orthorhombic Sr3CdO4 [Cmmm]; HSE06; calculated energy gap 3.6 eV
monoclinic Hg3Se2Br2 [C2/m]; HSE06, corrected for spin-orbit coupling; calculated Eg^dir 2.65 eV [experiment: band gap 2.22 eV (direct)]
tetragonal BiInO2S [P4mm], using the BiGaO2S cell parameters; r²SCAN+D3(BJ) (remark: without LO-TO splitting); highest phonon wavenumber at q = 0 (without LO–TO splitting) 651 cm^-1
Ag(001)/Zr-terminated SrZrO3(010) (orthorhombic perovskite structure); r²SCAN+rVV10 (remark: this method failed a lab check: a work of adhesion's change between two substrates); ideal work of separation (W_sep) 0.970 J m⁻²; effective work of adhesion min(W_sep, 2γ_metal) 0.965 J m⁻²; contact angle θ 105 degrees
tetragonal Au3Zn4Ga [P4/mmm]; r2SCAN; Au 5d PDOS at EF (states/eV/Au atom) 0.063; Zn 3d PDOS at EF (states/eV/Zn atom) 0.008; Ga 4s PDOS at EF (states/eV/Ga atom) 0.12; Ga 4p PDOS at EF (states/eV/Ga atom) 0.40
NiSnBiSb [Pm]; PBEsol; calculated energy gap 0.0 eV
rhombohedral K3B6O10Cl (KBOC) [R3m]; r2SCAN (remark: signs depend on the cell's orientation); piezoelectric modulus e15 -0.08 C/m2; piezoelectric modulus e22 -0.02 C/m2; piezoelectric modulus e31 -0.07 C/m2; piezoelectric modulus e33 0.31 C/m2
TaVO5 [P21/c], V vacancy, site 4e at 0.15 0.74 0.56; r²SCAN with HSE06 band edges; unpaired electron count at charge +2 1; unpaired electron count at charge +1 0.00; unpaired electron count at charge 0 1; unpaired electron count at charge -1 2; unpaired electron count at charge -5 0.00
BiTiSe2 [C2/c]; r2SCAN; 44 component of the elastic stiffness tensor in Voigt notation 31.8 GPa; 55 component of the elastic stiffness tensor in Voigt notation 8.0 GPa; 66 component of the elastic stiffness tensor in Voigt notation 5.5 GPa; 15 component of the elastic stiffness tensor in Voigt notation 11.0 GPa; 25 component of the elastic stiffness tensor in Voigt notation 2.3 GPa; 35 component of the elastic stiffness tensor in Voigt notation -2.9 GPa
tetragonal CaZn3In [I4mm]; SevenNet-l3i5 (machine-learned potential); formation energy -0.2 eV/atom
rhombohedral Ba3TeO6 (barium orthotellurate) [R-3]; r²SCANh; static relative permittivity 16
amorphous Ta0.5Y0.5O1.45N0.36 on 4H-SiC; dielectric-dependent PBE0 (remark: a learned potential made the glass); calculated insulator bandgap Eg 4.650 eV
monoclinic La3Si2O7Cl3 [P2_1]; r2SCAN; formation energy -3.3 eV/atom
cubic CaS(100) covered by tetragonal MoO2(100); r²SCAN+rVV10 (remark: this method failed a lab check: work of separation); separation work 0.606 J m⁻²
monoclinic ordered RbSr0.5Ca0.5F3 [P2_1/c]; r2SCAN; volume per atom 19 Å^3/atom
triclinic Ru3Al2Si3 [P-1], electrons in the conduction band; r²SCAN+SOC (remark: The undoped crystal's own electrons and holes change the coefficient by 10 μV/K or more up to 10¹⁸ per cm³ at 300 K, up to 10²⁰ at 600 K and up to 10²⁰ at 900 K, and the second set's often at heavier doping and lower temperature too. Those values, of which some even have their sign reversed, hang on the gap, and on giving electrons and holes the same relaxation time. HSE06 gives these bands a gap of 0.60 eV); absolute Seebeck coefficient S(T = 900 K) at doping level N = 1e+18 cm⁻³ 158 μV/K; absolute Seebeck coefficient S(T = 900 K) at doping level N = 1e+19 cm⁻³ 143 μV/K; absolute Seebeck coefficient S(T = 900 K) at doping level N = 1e+20 cm⁻³ -67 μV/K; absolute Seebeck coefficient S(T = 900 K) at doping level N = 1e+21 cm⁻³ -164 μV/K
La2Pt2O5 [P42/m]; r2SCAN; calculated Eg^dir 2.24 eV; bandgap calculated with spin–orbit coupling (SOC) 1.99 eV
a-GeTeS (atomic ratio Ge:Te:S = 20:58:22); r²SCAN+rVV10 (remark: a learned potential made the glass; this method failed its lab check; its conductivities tend to be low); Allen-Feldman thermal conductivity at 300 K 0.127 W/m-K; 300 K thermal diffusivity 0.107 mm²/s
Y4Cu3Sb8 [P-4m2], no spin; r²SCAN+rVV10; volume per atom 24 Å^3/atom
orthorhombic ZrMnIr [Imma], ε_biax = +1.5% in the (001) plane; PBEsol; near-Fermi-level density of states (DOS, window half-width ≈ 0.2 eV) 1.005 states/eV per atom; highest spin moment of any atom 2.259 μ_B; energy relative to the unstrained structure 6.889 meV/atom; mean in-plane normal stress in the tension-positive convention 4.745 GPa
monoclinic SrGaWO5 [C2/c]; r²SCAN+U; energy above the convex hull 64 meV/atom; crystallographic density Dx 6.43 g/cm^3
YNiRh4Ga2 [P4/mmm]; r2SCAN; highest spin moment in any atom-centred sphere 1.05 μ_B
NiCu [R-3m]; r2SCAN; imaginary part of the dielectric constant due to interband transitions at 0.5 eV 132; imaginary part of the dielectric constant due to interband transitions at 0.75 eV 60; imaginary part of the dielectric constant due to interband transitions at 1 eV 36; imaginary part of the dielectric constant due to interband transitions at 1.25 eV 30; imaginary part of the dielectric constant due to interband transitions at 1.5 eV 23; imaginary part of the dielectric constant due to interband transitions at 2 eV 16
crystalline AlHf on amorphous HfSiO4 with 4.5 O/nm² between them; r2SCAN (remark: a learned potential made the glass); vacuum work function of the separated metal slab 3.901 eV; work of separation W_sep without relaxation 2.037 J m⁻²